R-3m KLaO2(0001) on C2/c Ta2O5(110) by r2SCAN+rVV10 with HSE06 band edges -> ΔE_v (KLaO₂ relative to Ta₂O₅) 0.25 eV, ΔE_c (KLaO₂ relative to Ta₂O₅) 0.69 eV
rhombohedral NaTmS₂(101̄4) on top of cubic La₂O₃(110) by r2SCAN+rVV10 with HSE06 band edges (remark: 4f levels left out) -> ΔE_v (NaTmS₂ relative to La₂O₃) 1.55 eV, ΔE_c (NaTmS₂ relative to La₂O₃) -0.189 eV
cubic InP(110) on top of tetragonal Bi₂O₂Se(103) by r2SCAN+rVV10 with HSE06 band edges -> ΔE_v (InP relative to Bi₂O₂Se) 0.18 eV
rhombohedral double perovskite Ba₂BiSbO₆(0001) on top of cubic Na₂S(111) by r2SCAN+rVV10 with HSE06 band edges -> ΔE_v (Ba₂BiSbO₆ relative to Na₂S) 0.53 eV
I-42d CuInSe2(103) on P63/mmc LiNbO2(0001) by r2SCAN+rVV10 with HSE06 band edges -> ΔE_v (CuInSe₂ relative to LiNbO₂) -0.40 eV, ΔE_c (CuInSe₂ relative to LiNbO₂) -2.02 eV
P21 Te2O5(100) on Pnma PbCl2(001) by r2SCAN+rVV10 with HSE06 band edges -> ΔE_v (Te₂O₅ relative to PbCl₂) -2.25 eV, ΔE_c (Te₂O₅ relative to PbCl₂) -3.17 eV
cubic NaCl(100) on top of orthorhombic perovskite BaTiO₃(100) by r2SCAN+rVV10 with HSE06 band edges -> ΔE_v (NaCl relative to BaTiO₃) -0.122 eV, ΔE_c (NaCl relative to BaTiO₃) 3.05 eV
cubic MgSe₂(100) on top of cubic Ag₂O(100) by r2SCAN+rVV10 with HSE06 band edges -> ΔE_v (MgSe₂ relative to Ag₂O) 0.384 eV, ΔE_c (MgSe₂ relative to Ag₂O) 2.02 eV
orthorhombic CaH₂(001) on top of cuprite Cu₂O(111) by r2SCAN+rVV10 with HSE06 band edges -> ΔE_v (CaH₂ relative to Cu₂O) -0.877 eV, ΔE_c (CaH₂ relative to Cu₂O) 1.30 eV
rhombohedral Sb₂Te₃(0001) on top of cubic SrS(100) by r2SCAN+rVV10 with HSE06 band edges -> ΔE_v (Sb₂Te₃ relative to SrS) 0.741 eV, ΔE_c (Sb₂Te₃ relative to SrS) -2.46 eV
rhombohedral BaTiO₃(112̄0) on top of orthorhombic ZrGeTe₄(010) by r2SCAN+rVV10 with HSE06 band edges -> ΔE_v (BaTiO₃ relative to ZrGeTe₄) -2.60 eV, ΔE_c (BaTiO₃ relative to ZrGeTe₄) 0.43 eV
monoclinic BiScO₃(010) on top of cubic BaSnO₃(110) by r2SCAN+rVV10 with HSE06 band edges -> ΔE_v (BiScO₃ relative to BaSnO₃) 0.724 eV, ΔE_c (BiScO₃ relative to BaSnO₃) 1.73 eV
tetragonal WO₃(001) on top of tetragonal ZnGeP₂(100) by r2SCAN+rVV10 with HSE06 band edges -> ΔE_v (WO₃ relative to ZnGeP₂) -1.02 eV, ΔE_c (WO₃ relative to ZnGeP₂) -1.23 eV
orthorhombic BaB₂Se₆(001) on top of cubic MgAl₂O₄(110) by r2SCAN+rVV10 with HSE06 band edges -> ΔE_v (BaB₂Se₆ relative to MgAl₂O₄) 2.14 eV, ΔE_c (BaB₂Se₆ relative to MgAl₂O₄) -2.54 eV
tetragonal Ba₄As₂O(001) on top of monoclinic ScNbO₄(110) by r2SCAN+rVV10 with HSE06 band edges -> ΔE_v (Ba₄As₂O relative to ScNbO₄) 4.51 eV, ΔE_c (Ba₄As₂O relative to ScNbO₄) 0.508 eV
TiO₂(110) [P4₂/mnm] on top of tetragonal CuInSe₂(101) by r2SCAN+rVV10 with HSE06 band edges -> ΔE_v (TiO₂ relative to CuInSe₂) -2.49 eV, ΔE_c (TiO₂ relative to CuInSe₂) 0.147 eV